DFT results

Formula; Symmetry; Theory; Electric field gradient V_zz at Y [×10²¹ V/m²]; Electric field gradient asymmetry η at the yttrium nucleus
N₄YZr₅; C2/m; DFT-r2SCAN; -4.73; 0.51